{"formula": "ScZr3", "sg": "P6_3/mmc, #194", "xc": "r2SCAN meta-GGA", "mean interband ε″ (800–2500 nm)": 43}
{"formula": "V4MnRu", "sg": "P4/mmm, #123", "xc": "r2SCAN meta-GGA", "mean interband ε″ (800–2500 nm)": 54}
{"formula": "Sc6Ni5Sn", "sg": "Cmmm", "xc": "r2SCAN meta-GGA", "mean interband ε″ (800–2500 nm)": 19}
{"formula": "Tl2Sn3Se6", "sg": "C2/m, #12", "xc": "r2SCAN+rVV10", "mean interband ε″ (800–2500 nm)": 5.7}
{"formula": "Hf4InAsN2", "sg": "P-6m2, #187", "xc": "r2SCAN meta-GGA", "mean interband ε″ (800–2500 nm)": 35}
{"formula": "Hg3Ga2I2", "sg": "P2/m", "xc": "r2SCAN+rVV10", "mean interband ε″ (800–2500 nm)": 7.4}
{"formula": "Zr3NiGe3", "sg": "C2/m, #12", "xc": "r2SCAN meta-GGA", "mean interband ε″ (800–2500 nm)": 35}
{"formula": "BaIr2GaB", "sg": "I4mm, #107", "xc": "r2SCAN meta-GGA", "mean interband ε″ (800–2500 nm)": 17}